Calculated properties

Compound	Space group	System	Method	Result
Zn2SnSiN4	Pmn21	at 600 K	DFT-r2SCAN	size of cubic forces relative to harmonic forces in per cent for classical thermal motion 20; four-phonon scattering as a percentage of all scattering of heat-carrying phonons 9; percentage of lattice thermal conductivity from wave-like tunnelling 2
W5Si3	I4/mcm	at 300 K	DFT-r2SCAN	size of cubic forces relative to harmonic forces in per cent for classical thermal motion 11; four-phonon scattering as a percentage of all scattering of heat-carrying phonons 5; percentage of lattice thermal conductivity from wave-like tunnelling 3
CsSi(P₂O₇)F	P2₁	T/K = 300	DFT-r2SCAN	size of cubic forces relative to harmonic forces in per cent for classical thermal motion 12; four-phonon scattering as a percentage of all scattering of heat-carrying phonons 16; percentage of lattice thermal conductivity from wave-like tunnelling 14
OsSbSe	P21/c	at 300 K	DFT-r2SCAN	size of cubic forces relative to harmonic forces in per cent for classical thermal motion 12; four-phonon scattering as a percentage of all scattering of heat-carrying phonons 2; percentage of lattice thermal conductivity from wave-like tunnelling 0.00
La₂MgPdO₆	R3̄	T/K = 300	DFT-r2SCAN	size of cubic forces relative to harmonic forces in per cent for classical thermal motion 14; four-phonon scattering as a percentage of all scattering of heat-carrying phonons 31; percentage of lattice thermal conductivity from wave-like tunnelling 24
Li3RhH4	Cmcm	at 300 K	DFT-r2SCAN	size of cubic forces relative to harmonic forces in per cent for classical thermal motion 23; four-phonon scattering as a percentage of all scattering of heat-carrying phonons 18
BaAl₂Sb₂O₇	R32	T/K = 300	DFT-r2SCAN	size of cubic forces relative to harmonic forces in per cent for classical thermal motion 16; four-phonon scattering as a percentage of all scattering of heat-carrying phonons 15; percentage of lattice thermal conductivity from wave-like tunnelling 6
CaFeO₂Cl	C2/m	T/K = 300	r2SCAN+U	size of cubic forces relative to harmonic forces in per cent for classical thermal motion 18; four-phonon scattering as a percentage of all scattering of heat-carrying phonons 10; percentage of lattice thermal conductivity from wave-like tunnelling 6
NiGa2TeO6	C2/c	at 300 K	r2SCAN+U	size of cubic forces relative to harmonic forces in per cent for classical thermal motion 15; four-phonon scattering as a percentage of all scattering of heat-carrying phonons 5; percentage of lattice thermal conductivity from wave-like tunnelling 5
SbO₂F	C2/c	T/K = 300	DFT-r2SCAN	size of cubic forces relative to harmonic forces in per cent for classical thermal motion 15; four-phonon scattering as a percentage of all scattering of heat-carrying phonons 4; percentage of lattice thermal conductivity from wave-like tunnelling 1
ErSF	P4/nmm	at 600 K	DFT-r2SCAN	size of cubic forces relative to harmonic forces in per cent for classical thermal motion 19; four-phonon scattering as a percentage of all scattering of heat-carrying phonons 12; percentage of lattice thermal conductivity from wave-like tunnelling 12
Ba₃SrRu₂O₉	P3̄m1	T/K = 300	DFT-r2SCAN	size of cubic forces relative to harmonic forces in per cent for classical thermal motion 15; four-phonon scattering as a percentage of all scattering of heat-carrying phonons 13; percentage of lattice thermal conductivity from wave-like tunnelling 19